Computed values

formula; space group; case; functional; remark; result
C40 WSi2; -; electrons in the conduction band; HSE06 with spin–orbit coupling; -; highest power factor over relaxation time (with a coefficient of at least 100 microvolt per K, 300 K) 19 ×10¹⁰ W/(m K² s)
Pb2CdUO6; P21/c; p-type conduction; r²SCAN with spin–orbit coupling; -; "highest power factor over relaxation time (300 K) 9.8 ×10¹⁰ W/(m K² s); highest power factor over relaxation time (600 K) 16 ×10¹⁰ W/(m K² s)"
chalcopyrite Ga2SbAs; -; electrons in the conduction band; r²SCAN with spin–orbit coupling; The undoped crystal's own electrons and holes change the coefficient by 10 μV/K or more up to 10¹⁸ per cm³ at 900 K, and the second set's often at heavier doping and lower temperature too. Those values hang on the gap, and on giving electrons and holes the same relaxation time. r2SCAN usually makes a gap too narrow. HSE06 gives these bands a gap of 0.97 eV; highest power factor over relaxation time (with a coefficient of at least 100 microvolt per K, 300 K) 11 ×10¹⁰ W/(m K² s)
Sn4GeSe5; I4; electrons in the conduction band; HSE06 with spin–orbit coupling; -; "highest power factor over relaxation time (300 K) 12 ×10¹⁰ W/(m K² s); highest power factor over relaxation time (600 K) 33 ×10¹⁰ W/(m K² s); highest power factor over relaxation time (900 K) 61 ×10¹⁰ W/(m K² s)"
Ag2SO4; I-42m; electrons in the conduction band; r²SCAN with spin–orbit coupling; -; "highest power factor over relaxation time (300 K) 3.0 ×10¹⁰ W/(m K² s); highest power factor over relaxation time (600 K) 8.2 ×10¹⁰ W/(m K² s); highest power factor over relaxation time (900 K) 15 ×10¹⁰ W/(m K² s)"
Sr3Ca3As4P2; P-62m; electrons in the conduction band; HSE06 with spin–orbit coupling; -; "highest power factor over relaxation time (with a coefficient of at least 100 microvolt per K, 300 K) 8.8 ×10¹⁰ W/(m K² s); highest power factor over relaxation time (with a coefficient of at least 100 microvolt per K, 600 K) 32 ×10¹⁰ W/(m K² s); highest power factor over relaxation time (with a coefficient of at least 100 microvolt per K, 900 K) 73 ×10¹⁰ W/(m K² s)"
alpha-RbN3; I4/mcm; p-type conduction; HSE06 with spin–orbit coupling; -; "highest power factor over relaxation time (300 K) 10 ×10¹⁰ W/(m K² s); highest power factor over relaxation time (600 K) 20 ×10¹⁰ W/(m K² s); highest power factor over relaxation time (900 K) 22 ×10¹⁰ W/(m K² s)"
LaSiBO5; P31; holes; r²SCAN with spin–orbit coupling; -; "highest power factor over relaxation time (300 K) 19 ×10¹⁰ W/(m K² s); highest power factor over relaxation time (600 K) 25 ×10¹⁰ W/(m K² s); highest power factor over relaxation time (900 K) 26 ×10¹⁰ W/(m K² s)"
BaIn; Cmcm; electrons in the conduction band; r²SCAN with spin–orbit coupling; The undoped crystal's own electrons and holes change the coefficient by 10 μV/K or more up to 10²¹ per cm³ at 300 K, up to 10²¹ at 600 K and up to 10²¹ at 900 K, and the second set's often at heavier doping and lower temperature too. Those values, of which some even have their sign reversed, hang on the overlap, and on giving electrons and holes the same relaxation time. r2SCAN can close a real gap. HSE06 gives these bands no gap; "highest power factor over relaxation time (300 K) 2.6 ×10¹⁰ W/(m K² s); highest power factor over relaxation time (600 K) 5.8 ×10¹⁰ W/(m K² s); highest power factor over relaxation time (900 K) 7.7 ×10¹⁰ W/(m K² s)"
Ba4HfO6; R-3c; electrons in the conduction band; r²SCAN with spin–orbit coupling; -; "highest power factor over relaxation time (300 K) 7.7 ×10¹⁰ W/(m K² s); highest power factor over relaxation time (600 K) 15 ×10¹⁰ W/(m K² s); highest power factor over relaxation time (900 K) 19 ×10¹⁰ W/(m K² s)"
Ba3SrO4; Cmmm; p-type conduction; HSE06 with spin–orbit coupling; -; highest power factor over relaxation time (with a coefficient of at least 100 microvolt per K, 300 K) 15 ×10¹⁰ W/(m K² s)
La2MgZnS5; Cmc21; holes; r²SCAN with spin–orbit coupling; -; highest power factor over relaxation time (with a coefficient of at least 100 microvolt per K, 300 K) 7.0 ×10¹⁰ W/(m K² s)
NbOI2; C2; electrons; r²SCAN with spin–orbit coupling; The undoped crystal's own electrons and holes change the coefficient by 10 μV/K or more up to 10¹⁸ per cm³ at 900 K, and the second set's often at heavier doping and lower temperature too. Those values hang on the gap, and on giving electrons and holes the same relaxation time. r2SCAN usually makes a gap too narrow. HSE06 gives these bands a gap of 1.61 eV; "highest power factor over relaxation time (300 K) 15 ×10¹⁰ W/(m K² s); highest power factor over relaxation time (600 K) 28 ×10¹⁰ W/(m K² s); highest power factor over relaxation time (900 K) 40 ×10¹⁰ W/(m K² s)"
SrAlH5; Pbcm; electrons in the conduction band; r²SCAN with spin–orbit coupling; -; "highest power factor over relaxation time (300 K) 4.8 ×10¹⁰ W/(m K² s); highest power factor over relaxation time (600 K) 13 ×10¹⁰ W/(m K² s)"
tetragonal CsAuCl3 perovskite; I4/mmm; p-type conduction; HSE06 with spin–orbit coupling; -; "highest power factor over relaxation time (300 K) 15 ×10¹⁰ W/(m K² s); highest power factor over relaxation time (600 K) 38 ×10¹⁰ W/(m K² s); highest power factor over relaxation time (900 K) 58 ×10¹⁰ W/(m K² s)"
NiRhAs; P4/nmm; electrons in the conduction band; HSE06 with spin–orbit coupling; -; "highest power factor over relaxation time (300 K) 0.71 ×10¹⁰ W/(m K² s); highest power factor over relaxation time (600 K) 2.9 ×10¹⁰ W/(m K² s); highest power factor over relaxation time (900 K) 5.9 ×10¹⁰ W/(m K² s)"
Sr6Y2Al4O15; C2; electrons in the conduction band; r²SCAN with spin–orbit coupling; -; "highest power factor over relaxation time (300 K) 2.7 ×10¹⁰ W/(m K² s); highest power factor over relaxation time (600 K) 7.5 ×10¹⁰ W/(m K² s); highest power factor over relaxation time (900 K) 13 ×10¹⁰ W/(m K² s)"